Compound, Symmetry, Theory, Remark, Result
macedonite (lead(II) titanate), -, DFT (PBE), doubtful: it relaxed to a cell whose proportions differ from the given one's by over 8%, unit cell volume 70.20 Å³; number of atoms in the cell 5
BiCdPb3, P21/m, DFT (PBEsol), -, unit cell volume 289.1 Å³; number of atoms in the cell 10; volume per atom 28.91 Å³
TiHfN2, Pmmn, DFT (PBE), -, unit cell volume 86.25 Å³; number of formula units Z 2
CaMgAg2Zn, F222, r2SCAN+D3(BJ)-ATM+SOC, -, unit cell volume (20 atoms) 422.7 Å³